Calculated properties

## CdTe(100) (F-43m)/CaHI(001) (P4/nmm) junction
r2SCAN+rVV10 results
interfacial work of separation: 0.190 J/m2
minimum distance across the interface d$_{min}$: 3.41 Å
dipole potential step across the interface: 0.262 eV

## BaZrN$_2$ [R-3m, no. 166], +0.8% (10-10) biaxial strain
PBEsol results
mean Fermi speed: 3.006 10⁵ m/s
energy difference ΔE with respect to the unstrained lattice: 1.823 meV atom⁻¹
average in-plane stress (tensile positive): 2.648 GPa

## Ca$_8$Y$_7$Bi$_8$AlSe$_{32}$ [Cm, no. 8]
HSEsol results
mass density: 5.52 g/cc

## C$_{14}$H$_{38}$N$_8$NiO$_{12}$ [P-1, no. 2]
HSE06 results
calculated minimum vertical gap between the valence and conduction bands: 2.99 eV

## Fe7Ni2 [P-3m1]
r2SCAN + spin-orbit coupling results
orbital moment of Ni for c-axis magnetisation: 0.066 Bohr magnetons
μ$_{orb}$ of Ni (spins ∥ a): 0.064 Bohr magnetons

## Hf$_2$MnSi$_2$ [C2/m, no. 12]
r2SCAN results
K$_0$: 140 GPa

## Ba$_2$Nb$_2$O$_7$ [Cmc2$_1$, no. 36], vanadium dopant on a Nb site, position 4a, x/a = 0, y/b = 0.34, z/c = 0.45
r2SCAN with HSE06 band edges results
ε(0/-) − E$_v$: 3.30 eV
E$_c$ − ε(0/-): 0.96 eV

## TlScTe$_2$ [P6$_3$/mmc, no. 194]
r2SCAN+rVV10 results
Tl-site V$_{zz}$: -6.65 ×10²¹ V/m²
η of the EFG at Tl: 0.00
Sc-site V$_{zz}$: -0.47 ×10²¹ V/m²
η of the EFG at Sc: 0.00
unsigned quadrupole coupling constant (QCC) of Sc: 2.49 MHz
highest pure quadrupole resonance frequency of scandium: 0.534 MHz

## In2GaAlTe4 [C2]
LDA results
lowest zone-center optical phonon frequency (negative if imaginary): 26.41 1/cm

## MgInTe$_2$ [R-3m, no. 166]
r2SCAN+rVV10 results
ε$_2$^inter(3 eV): 3.9
ε$_2$^inter(5 eV): 9.8

## half-Heusler NbIrSn, holes
HSE06 + spin-orbit coupling results
thermopower at 900 K for a doping level of 1e+18 cm⁻³: 780 μV K⁻¹
thermopower at 900 K for a doping level of 1e+19 cm⁻³: 612 μV K⁻¹
thermopower at 900 K for a doping level of 1e+20 cm⁻³: 415 μV K⁻¹
thermopower at 900 K for a doping level of 1e+21 cm⁻³: 229 μV K⁻¹

## TlMoF$_6$ [C2/m, no. 12]
r2SCAN+U results
calculated electronic band gap: 1.5 eV